Formula  Space group  Case  Method  Remark  Result
YAsS4  P-1, no. 2  temp. 300 K  r2SCAN+rVV10  -  lattice thermal conductivity within one 100 nm grain (a) 2.6 W/(m K); lattice thermal conductivity within one 100 nm grain (b) 1.9 W/(m K); lattice thermal conductivity within one 100 nm grain (c) 0.65 W/(m K)
Nb2CrRh  P4/mmm, no. 123  -  r2SCAN  -  electrons per atom (filled shells, Nb 4d) 4.1; band centre from the Fermi level (filled shells, Nb 4d) -2.85 eV; electrons per atom (filled shells, Cr 3d) 5.2; band centre from the Fermi level (filled shells, Cr 3d) -1.88 eV; electrons per atom (filled shells, Rh 4d) 8.2; band centre from the Fermi level (filled shells, Rh 4d) -3.52 eV
CdHgZn5Se7  R3m, no. 160  -  Stillinger-Weber (force field)  -  shear modulus (Hill average) 27.11 GPa; Young's modulus (Hill average) 70.98 GPa; elastic constant C11 109.4 GPa; elastic constant C12 46.48 GPa; elastic constant C13 38.54 GPa; elastic constant C33 94.12 GPa
SrAl  R-3m, no. 166  -  r2SCAN+rVV10  -  absorption of a small sphere in water (400 to 700 nm) 31 μm²/μm³; absorption of a small sphere in water (700 to 1350 nm) 7.4 μm²/μm³
ScSb3Se6  R-3m, no. 166  -0.5% (0001) biaxial strain  EV93  -  calculated smallest direct gap 0.176 eV
Ca2LuSbO6  R-3, no. 148  -  r2SCAN  -  elastic constant (C15) -8.2 GPa
SrMg2As2  P-3m1, no. 164  -  r2SCAN  -  bulk modulus 52 GPa
Rb6Pd2O5  Cm, no. 8  -  r2SCAN shifted to the HSE06 gap  -  refractive index at long wavelengths 2.46; electronic permittivity 6.05; birefringence at long wavelengths 1.500; birefringence at 589 nm 1.225; onset of direct absorption at 1 per μm 1.66 eV; calculated onset above band gap 0.00 eV
Hg2SnSiAs4  I-4, no. 82  temp. 600 K  r2SCAN+rVV10  -  lattice thermal conductivity (a) 0.44 W/(m K); lattice thermal conductivity (b) 0.44 W/(m K); lattice thermal conductivity (c) 0.38 W/(m K)
Cu2ZnSiS2Se2  Fmm2, no. 42  2 GPa  SevenNet-l3i5 (machine-learned potential)  -  lowest optical phonon at the zone centre (negative if imaginary) 60.98 cm⁻¹
Zr2HfIn3  P4/mmm, no. 123  -  PBEsol  -  bulk modulus 106 GPa
Li2PbThSe4  P2/m, no. 10  -  r2SCAN+rVV10  -  hole mass (at 19° from the normal to the ab plane) 0.40 m_e; hole mass (along b) 0.59 m_e; hole mass (at 19° from a) 3.5 m_e
CsAgAlF6  Pnma, no. 62  -  r2SCAN  -  gap slope with pressure 34.6 meV/GPa; calculated gap slope with log volume -1.58 eV; calculated least direct gap slope with log volume -1.57 eV; log moment slope with log volume -0.37; hydrostatic bulk modulus 45.5 GPa
Cd(HF2)2  Fddd  -  r2SCAN  -  hole mass (along b) 4.2 m_e; hole mass (along a) 10 m_e; hole mass (along c) 18 m_e
amorphous Be0.7Ga0.3O1.15 on GaN  -  -  dielectric-dependent PBE0  a learned potential made the glass  calculated insulator gap 6.481 eV
Cd2SnGeP4  I-4  -  r2SCAN  -  rms displacement at 298 K (P, c) 0.096 Å; rms displacement at 298 K (P, perpendicular to c) 0.093 Å
SrSeO3  P1, no. 1  -  r2SCAN  -  mean electron effective mass 4.80 m_e
UAgGa  P63/mmc, no. 194  -  SevenNet-0 (machine-learned potential)  -  volume 19.8 Å³/atom
Cu2GaSbS4  Pmn21, no. 31  -  r2SCAN  -  distance to the next valence band 0.00 eV
Ag4Sn  I4/m, no. 87  -  r2SCAN  -  electrons per atom (filled shells, Ag 4d) 9.8; band centre from the Fermi level (filled shells, Ag 4d) -5.06 eV; electrons per atom (filled shells, Sn 5s) 1.6; band centre from the Fermi level (filled shells, Sn 5s) -7.59 eV; electrons per atom (filled shells, Sn 5p) 3.3; band centre from the Fermi level (filled shells, Sn 5p) -3.39 eV
ZnSiO3 ilmenite  -  uniaxially strained by -1.5% along [1-100]  HSE06  -  lowest optical phonon at the zone centre (negative if imaginary) 145.9 cm⁻¹
CrTc2O2F7  C2/c, no. 15  -  HSE06  -  calculated least direct gap 2.34 eV; density 4.29 g/cm³; energy above competing phases 2 meV/atom
NiPdCuGa  I-4m2, no. 119  -  r2SCAN  -  mean Bader charge (Ni) -0.07 e; mean Bader charge (Pd) -0.54 e; mean Bader charge (Cu) 0.10 e; mean Bader charge (Ga) 0.50 e
CaTiIrAl  F-43m  -  B1WC  -  calculated smallest direct gap 1.848 eV; shear modulus (Hill average) 56.44 GPa; Young's modulus (Hill average) 149.2 GPa; elastic constant C11 213.5 GPa; elastic constant C12 101.9 GPa; elastic constant C44 56.86 GPa